DFT results

Q: What does LAK give for B20 NiSi (space group P213)?
A: The density of states within about 0.2 eV of the Fermi level is 0.313 states/eV per atom.

Task: estimate the r2SCAN result for Ba₂YAlO₅ (space group P2₁/c).
Answer: isochoric specific heat at 298 K 0.386 J/(g K)

Q: What does r2SCAN give for a neutral S vacancy in Cu2ZnIn2S5 (space group Cm) (site 2a at 0.7 0 0.98, S-rich)?
A: The formation energy is 2.16 eV.

Q: What does r²SCAN+rVV10 give for BaSrMnSe3 (space group Pnma)?
A: The energy above hull is 12 meV/atom, the cohesive energy is 4.53 eV/atom and the density is 5.02 g/cm³.